Simulation summary

GeSbS (#12) by r2SCAN+rVV10 → G-modulus 10.9 GPa, elastic modulus 28.9 GPa, Poisson's ratio (μ) 0.33, D_calc 4.83 g/cc, bulk modulus (K) 23.4 GPa, Ranganathan–Ostoja-Starzewski anisotropy index 21
Pt2Pd2W (#12) by r²SCAN → B0 263 GPa
Co2La3 (#167) by r²SCAN → ε2^inter(3 eV) 15, ε2^inter(5 eV) 4.0
Na2LaSmS4 (P2/m) by r²SCAN (remark: 4f levels left out) → computed Eg 2.71 eV
Bi4AgPd3Sr2 (#115) by HSE06 → density of states N(E) averaged over approximately EF ± 0.2 eV 0.367 states/eV per atom
CuP10 (#2), Se_P, Wyckoff site 2i, x = 0.25, y = 0.91, z = 0.55 by r2SCAN+rVV10 with HSE06 band edges → transition level ε(+1/0) measured from the VBM 1.22 eV, transition level ε(+1/0) measured down from the CBM 0.45 eV, transition level ε(0/−1) measured from the VBM 1.46 eV, transition level ε(0/−1) measured down from the CBM 0.21 eV
Al2RhRu2Ta (#99), Rh_Al[0] (next to 5 Al, 4 Rh, 4 Ru and 1 Ta), 48 atoms/cell by r²SCAN → mean outward NN displacement Δr around the defect 0.011 Å, maximum displacement of a host atom from its unrelaxed position 0.101 Å
Ni2PdPt2Fe3 (#47) by EAM (force field) → softest optical mode frequency at q = 0 (negative if unstable) 90.82 cm-1
AuRh2La4 (#122) by r²SCAN → product of resistivity and electron mean free path along the least favourable axis 33.7 ×10⁻¹⁶ Ω m²
ScY3O6 (#206), temperature: 300 by Boltzmann equation in the hybrid HSE06 → average lattice thermal conductivity at room temperature from the Boltzmann transport equation (HSE06) 8.35 W/mK, smallest principal value of the HSE06 BTE lattice thermal conductivity tensor at room temperature 8.35 W/mK, max-to-min anisotropy ratio of the phonon thermal conductivity at room temperature from HSE06 BTE calculations 1.00, mode-averaged relative phonon linewidth ⟨Γ/ω⟩ (HSE06 + BTE, 300 K) 1.82 %, wave-like tunneling fraction of κL at room temperature from the Boltzmann transport equation with HSE06 9.84 %
(100)-oriented CrRbI3 surface (#12), d_slab = 20.4 Å by HSE06 → surface electron affinity 3.07 eV
Ta3Hf2Si4 (#14) by r²SCAN → plasma frequency ωp 3.28 eV, root mean square (RMS) electron velocity on the Fermi surface 4.86 ×10⁵ m/s, ρ0 × λ 23.4 ×10⁻¹⁶ Ω m², lowest plasma frequency ωp 2.92 eV, highest plasma frequency ωp in any direction 3.65 eV, best-axis ρλ 19.4 ×10⁻¹⁶ Ω m²
KNF5 (#12) by HSE06 → computed Eg 4.40 eV
Ti2Ag (Cmmm) by r²SCAN (remark: doubtful: it includes the strain energy of another functional's geometry) → total-energy difference E − E(ordered I4/mmm) 119.5 meV atom⁻¹
Pt14RhW (#123) by rMS-RPBEl → density of states N(E) averaged over approximately EF ± 0.4 eV 1.182 states/eV per atom
Pd4HgF12 (#139) by r²SCAN → net magnetic moment μ 0.00 μB per atom